Computed values

Compound	Symmetry	Theory	Result
SnGeO4	P-421m, no. 113	SevenNet-l3i5+D3(BJ) (machine-learned potential)	unit cell volume (12 atoms) 131.6 Å³; volume per atom 10.97 Å³
Ta4Ru2NiAl9	P4mm	PBEsol	unit cell volume 240.1 Å³; number of formula units Z 1
Cu9ScY2	R-3m, no. 166	PBEsol	unit-cell volume (hexagonal axes, 36 atoms) 534.4 Å³
Ag2Al3	P-3m1	PBEsol	unit cell volume 87.46 Å³; number of atoms in the cell 5
hexagonal GeO2	-	revPBE	unit cell volume 133.9 Å³; number of formula units Z 3
BeLiNaGeSe4	I-4, no. 82	PET-MAD-S 1.6 (machine-learned potential)	cell volume V 370.0 Å³; number of formula units Z 2; volume per atom 23.13 Å³
Sn2Lu2O7	C2/m, no. 12	SevenNet-l3i5 (machine-learned potential)	unit cell volume 347.4 Å³; number of atoms in the cell 22
ScSe2	C2/m, no. 12	r2SCAN+rVV10	unit cell volume (12 atoms) 287.5 Å³
TcMnO3	R3, no. 146	r2SCAN+U	cell volume V (hexagonal axes) 678.6 Å³; number of atoms in the cell 60
HfTi2Ge	P42/n	r2SCAN	unit-cell volume 581.1 Å³; number of atoms in the cell 32
L12 Pt3Y	-	vdW-DF2	volume of the unit cell 77.48 Å³; number of formula units Z 1
ZrTi2Mg	P4mm, no. 99	r2SCAN	unit-cell volume 79.91 Å³; number of atoms in the cell 4
Rb2AgCdCl5	Cmc21	r2SCAN+rVV10	conventional cell volume 984.6 Å³; number of formula units Z 4; volume per atom 27.35 Å³
Sc2Pr2BaO7	I4/mmm, no. 139	MACE-MPA-0 (machine-learned potential)	unit-cell volume 351.5 Å³; number of atoms in the cell 24; volume per atom 14.65 Å³
Dy2CN2O2	P-3m1, no. 164	PBEsol	unit-cell volume (7 atoms) 95.74 Å³
rocksalt SrSe	Fm-3m, no. 225	PET-OMAD-S (machine-learned potential)	conventional cell volume 238.0 Å³; number of formula units Z 4